Crystal & Space group & Method & Remark & Result \\
\hline
Hf3V2Ga6 & Pmmn, orthorhombic & GGA-PBE & - & magnetic moment 0.00 μB/formula unit \\
Tl2PbIn2S5 & Cm & r²SCAN & - & magnetic moment 0.00 μB per formula unit \\
BaCuSn & P63/mmc & GGA-PBE & - & net magnetic moment 0.00 μB per formula unit \\
VNbS4 & P2/m, monoclinic & GGA-PBE & another spin order may be lower & total spin moment 1.20 μB/formula unit \\
MgIr2O6 & P321 & r²SCAN & - & net moment 0.00 μB/formula unit \\
MnF4 & I41md & r2SCAN+U & - & total magnetic moment 3.0 μB/formula unit \\
Bi2O3 & P2_13, cubic & r2SCAN+rVV10 & - & total spin moment per formula unit 0.00 μB \\
CrNiF6 & R-3, rhombohedral & LDA+U & - & total magnetic moment 0.00 μB per formula unit \\
patronite VS4 & C2/c & r²SCAN & - & net moment 0.00 μB/formula unit \\
CsRbPaO4 & I4mm, tetragonal & r²SCAN & - & magnetic moment 0.00 μB/formula unit \\
WVO4 & Pbcn, orthorhombic & MGGAC & not the ground state & magnetic moment 3.00 μB/formula unit \\
FePd2Cu & I4/mmm & LDA (VWN) & - & magnetic moment 3.74 μB per formula unit \\
MgHg2ZnTe4 & I-42m, tetragonal & r2SCAN+rVV10 & - & total magnetic moment 0.00 μB/formula unit \\
ZrSn2Se6 & R-3m & r2SCAN+rVV10 & - & magnetic moment per formula unit 0.00 μB \\
Li2InAlTe4 & I-4 & HSE06+D3 & - & total magnetic moment 0.00 μB per formula unit \\
olivine-type Ca2SiSe4 & - & HSE & - & total magnetic moment per formula unit 0.00 μB \\
YInO3 & Ibca & r²SCAN & - & net magnetic moment 0.00 μB per formula unit \\
Cu5Co7 & P3m1 & r²SCAN & another spin order may be lower & total magnetic moment 12.57 μB/formula unit \\
CuGaP & P-3m1 & r2SCAN+rVV10 & - & total magnetic moment per formula unit 0.00 μB \\
WFe & Cmmm & TPSS & - & magnetic moment per formula unit 0.00 μB \\
LiBH4 & I-4, tetragonal & r2SCAN+rVV10 & - & net magnetic moment 0.00 μB/formula unit \\
Gd2TeS2 & P-3m1, trigonal & r2SCAN+D3 & - & net moment 0.00 μB/formula unit \\
FrCrTe2 & R3m & r2SCAN+rVV10 & - & total spin moment 0.00 μB/formula unit \\
SrCo2P2 & I4/mmm, tetragonal & GGA-PBEsol & - & net magnetic moment 0.63 μB per formula unit \\